Computed values

Task: estimate the r²SCAN result for RbCuO2 (Cmcm) (300 K).
Answer: lattice thermal conductivity (a) 1.6 W/(m K), lattice thermal conductivity (b) 2.2 W/(m K) and lattice thermal conductivity (c) 12 W/(m K)

Q: What does r²SCAN give for Mo2IrRh (P4/mmm) (+0.8% isotropic strain within the (001) plane)?
A: The density of states within about 0.2 eV of the Fermi level is 0.488 states/eV per atom, the mean Fermi velocity is 7.242 10⁵ m/s, the energy relative to the unstrained cell is 2.950 meV/atom and the mean in-plane stress, positive in tension is 4.260 GPa.

Q: What does r²SCAN give for Zr3Ni4Ge4 (Immm) ([100]–[010] shear strain: +1.5%)?
A: The density of states within about 0.4 eV of the Fermi level is 0.404 states/eV per atom, the energy relative to the unstrained cell is 1.213 meV/atom and the shear stress is 1.727 GPa.

Q: What does r²SCAN give for Nd2O2S (P-3m1) (600 K)?
A: The frequency below which heat is carried (50%) is 65 cm-1 and the frequency below which heat is carried (90%) is 142 cm-1.